Calculated properties

hexagonal Ca2Y3Si3O13 [P63/m] by DFT (r2SCAN) -> mean electron mass 6.70 m_e
hexagonal Rb2K3AgP2 [P63/mmc] by r²SCAN+rVV10 -> volume 33.8 Å³/atom